Calculated properties

EuRu<sub>4</sub>Sb<sub>12</sub> in Im-3; PBE+U; unit cell volume (Z = 2): 831.0 Å³
K<sub>2</sub>TeBrF<sub>6</sub> in Fm-3m; r²SCAN; unit cell volume (40 atoms): 944.3 Å³; volume per atom: 23.61 Å³
HfNbSi4W2 in Pmm2, #25; PBEsol; unit cell volume: 124.5 Å³; number of atoms in the cell: 8
Hg<sub>8</sub>S<sub>7</sub>Se in P3m1; Stillinger-Weber (force field); unit cell volume: 407.6 Å³; number of formula units Z: 1
Zr<sub>2</sub>PdAl<sub>3</sub> in R-3m; HISS; unit cell volume (hexagonal axes, Z = 3): 310.3 Å³
Sc<sub>2</sub>Zn<sub>2</sub>Ga in C2/m; r²SCAN; unit cell volume: 366.0 Å³; number of formula units Z: 4
Ba<sub>3</sub>ZrTi<sub>2</sub>O<sub>9</sub> in P4/mmm; r²SCAN; unit cell volume (15 atoms): 202.3 Å³; volume per atom: 13.49 Å³
Ta<sub>2</sub>NbWC<sub>4</sub> in R3m; PET-OMAD-S (machine-learned potential); unit cell volume (hexagonal axes, Z = 3): 259.1 Å³
GaAl<sub>4</sub>N<sub>2</sub>As<sub>3</sub> in R3m; PET-OMAD-S (machine-learned potential); unit cell volume (hexagonal axes, Z = 3): 527.4 Å³
V<sub>2</sub>HfSi in Fm-3m; PET-OMat-S (machine-learned potential); unit cell volume: 236.4 Å³; number of atoms in the cell: 16
W<sub>2</sub>MoGe<sub>2</sub>Si<sub>4</sub> in Fmm2; PET-OMAD-S (machine-learned potential); unit cell volume: 498.8 Å³; number of formula units Z: 4
IrPt<sub>3</sub>Ni<sub>4</sub>Si<sub>8</sub> in Pm; PET-OMat-S (machine-learned potential); unit cell volume (16 atoms): 219.7 Å³; volume per atom: 13.73 Å³
Rb<sub>2</sub>BeS<sub>2</sub> in Ibam; r²SCAN+rVV10; unit cell volume: 510.6 Å³; number of atoms in the cell: 20
Sc<sub>3</sub>Ga<sub>2</sub>N<sub>5</sub> in I4/mmm; PET-OMat-S (machine-learned potential); unit cell volume: 219.6 Å³; number of formula units Z: 2; volume per atom: 10.98 Å³
In<sub>2</sub>Mo<sub>2</sub>O<sub>7</sub> in I-4; r²SCAN+U; unit cell volume (Z = 4): 530.2 Å³
Mg<sub>2</sub>AlIn in P2/m; LDA; unit cell volume: 81.85 Å³; number of formula units Z: 1